{"compound": "Y8SiSe4S3", "space_group": "R-3m", "method": "r²SCAN", "elastic stiffness C11 [GPa]": 150, "elastic stiffness C12 [GPa]": 43.6, "elastic stiffness C13 [GPa]": 60.0, "elastic stiffness C33 [GPa]": 132, "elastic stiffness C44 [GPa]": 69.4, "elastic stiffness C14 [GPa]": -25.4}
{"compound": "Ti3WNi2", "space_group": "P4/mmm", "method": "r²SCAN", "average interband ε₂ between 800 and 2500 nm": 40}
{"compound": "AlF3(10-14) (R-3c) with a HoAuSn(110) (F-43m) overlayer", "method": "r2SCAN+rVV10", "work of separation [J m⁻²]": 1.21, "minimum distance across the interface d_min [Å]": 2.14, "dipole potential step across the interface [eV]": -2.49}
{"compound": "AgGaP2S6", "space_group": "C2", "method": "the RPA on parting layers (on PBEsol's orbitals, with r2SCAN+D4's spacing and relaxation)", "exfoliation energy per unit area at the RPA level [meV/Å²]": 15.5}